Calculated properties

ordered BaSe0.75S0.25 (Pm-3m, cubic) by PBEsol -> relative permittivity ε_r (electronic contribution, averaged over directions) 5.391, isotropically averaged linear thermal expansion coefficient (TEC) at 300 K 14.07 ×10⁻⁶ K⁻¹, macroscopic Grüneisen parameter at 300 K 1.499, Cp (300 K) 49.68 J/(mol K), S at 298.15 K 88.40 J/(mol K), n_avg (long-wavelength limit, mean over directions) 2.322
Cu3ScGa2O6 (C2/m, monoclinic) by PBEsol -> relative permittivity ε_r (electronic contribution, averaged over directions) 6.053, isotropically averaged linear thermal expansion coefficient (TEC) at 300 K 5.476 ×10⁻⁶ K⁻¹, macroscopic Grüneisen parameter at 300 K 0.858, Cp (300 K) 236.6 J/(mol K), S at 298.15 K 261.8 J/(mol K), n_avg (long-wavelength limit, mean over directions) 2.460
Lu2VPO8 (I-4m2, tetragonal) by PBEsol -> relative permittivity ε_r (electronic contribution, averaged over directions) 3.973, isotropically averaged linear thermal expansion coefficient (TEC) at 300 K 4.141 ×10⁻⁶ K⁻¹, linear thermal expansivity normal to the c-axis at 300 K 2.867 ×10⁻⁶ K⁻¹, linear thermal expansion coefficient parallel to the c axis at 300 K 6.689 ×10⁻⁶ K⁻¹, macroscopic Grüneisen parameter at 300 K 0.749, Cp (300 K) 213.5 J/(mol K)
Cu3AlGa2O6 (C2/m) by PBEsol -> relative permittivity ε_r (electronic contribution, averaged over directions) 5.829, isotropically averaged linear thermal expansion coefficient (TEC) at 300 K 6.524 ×10⁻⁶ K⁻¹, macroscopic Grüneisen parameter at 300 K 1.076, Cp (300 K) 228.2 J/(mol K), S at 298.15 K 232.9 J/(mol K), n_avg (long-wavelength limit, mean over directions) 2.414